Simulation summary

formula  space group  case  method  trap depth of the deepest defect level, relative to the nearest band edge [eV]  acceptor charge transition level referenced to the VBM [eV]
rock-salt MgS  Fm$\bar{3}$m  point defect Li$_{Mg}$  r2SCAN, against HSE06's band edges  0.38  0.38